First-principles data

At the r2SCAN+rVV10 level, Bi4Cu4Se9 (#62) shows a density of 7.37 g/cm³, an energy above competing phases of 24 meV/atom and a cohesive energy of 3.31 eV/atom.